Computed values

* amorphous Si63Ge27Na10 oxide: r2SCAN+rVV10 (remark: a learned potential made the glass) electronic dielectric constant 2.30, static dielectric constant 4.92
* amorphous silicon-boron-carbon-hydrogen (8 at.% Si, 23 at.% B, 43 at.% C and 26 at.% H, ρ = 2.093 g/cm³): r2SCAN+rVV10 (remark: a learned potential made the glass) electronic dielectric constant 7.39, static dielectric constant 10.5
* a-Hf0.6Al0.16Zr0.16Ba0.08O1.84: r2SCAN+rVV10 (remark: a learned potential made the glass) electronic dielectric constant 4.02, static dielectric constant 18.1
* amorphous lanthanum magnesium oxynitride (Mg/(La+Mg) = 0.25, N/(N+O) = 0.13): r2SCAN+rVV10 (remark: a learned potential made the glass) electronic dielectric constant 4.51, static dielectric constant 26.2
* a-Zr0.35Al0.27Ti0.21Si0.17O1.86: r2SCAN+rVV10 (remark: a learned potential made the glass) electronic dielectric constant 3.86, static dielectric constant 15.1
* a-Zn0.52Sn0.48Ox: r2SCAN+rVV10 (remark: a learned potential made the glass) electronic dielectric constant 4.28, static dielectric constant 14.9
* amorphous aluminum silicon oxynitride (Si/(Al+Si) = 0.35, N/(N+O) = 0.37): r2SCAN+rVV10 (remark: a learned potential made the glass) electronic dielectric constant 3.24, static dielectric constant 9.11
* a-As0.38Se0.33Si0.29: r2SCAN+rVV10 (remark: a learned potential made the glass) electronic dielectric constant 7.70, static dielectric constant 9.53